Zr5TaAl3C3 in Cm
functional: HSE03
conventional cell volume: 399.3 Å³
number of atoms in the cell: 24

cubic VO
functional: vdW-DF3-opt2
conventional cell volume (Z = 4): 74.32 Å³
volume per atom: 9.290 Å³

2H-CuInO₂
functional: SevenNet-l3i5+D3(BJ) (machine-learned potential)
conventional cell volume: 110.8 Å³
number of atoms in the cell: 8
volume per atom: 13.85 Å³

GaAlP2 in R3m
functional: HSE06+D3
conventional cell volume (hexagonal axes, 12 atoms): 237.6 Å³

Pb2TcO4 in I4/mmm
functional: MACE-MPA-0 (machine-learned potential)
conventional cell volume (14 atoms): 200.6 Å³

PbSiCSn in P3m1
functional: DFT (PBEsol)
conventional cell volume: 182.6 Å³
number of formula units Z: 2

Ba₂Y₂O₅ in C2/m
functional: MACE-MPA-0 (machine-learned potential)
conventional cell volume: 323.3 Å³
number of atoms in the cell: 18

Ag₃Al in P6₃/mmc
functional: r2SCAN meta-GGA
conventional cell volume: 133.2 Å³
number of atoms in the cell: 8
volume per atom: 16.65 Å³

K₂C₂N₈·2H₂O in P2₁/c
functional: r2SCAN+rVV10
conventional cell volume: 409.3 Å³
number of atoms in the cell: 36
volume per atom: 11.37 Å³

LaScO3 in P21/m
functional: MACE-MPA-0 (machine-learned potential)
conventional cell volume: 162.7 Å³
number of formula units Z: 2
volume per atom: 16.27 Å³

ordered Cs₀.₅Rb₀.₅Au in P4/mmm
functional: DFT-LDA
conventional cell volume (4 atoms): 126.3 Å³

Sc₂RuZn₂ in I4/mmm
functional: r2SCAN meta-GGA
conventional cell volume (Z = 2): 169.4 Å³